DFT results

According to GGA-PBEsol, ordered Sn0.5Ge0.5Te (R-3m, rhombohedral) has a volume of the conventional unit cell (hexagonal axes) of 340.0 Å³ and a number of atoms in the cell of 12.
At the GGA-PBE level, B2 TaMo shows a volume of the conventional unit cell of 33.69 Å³ and a number of formula units Z of 1.
At the GGA-PBE level, cesium oxide (Pn-3m, cubic) shows a volume of the conventional unit cell (Z = 2) of 274.7 Å³.
According to r²SCAN, Sr3Ni2Ge4 (C2/m, monoclinic) has a volume of the conventional unit cell of 417.4 Å³, a number of atoms in the cell of 18 and a volume per atom of 23.19 Å³.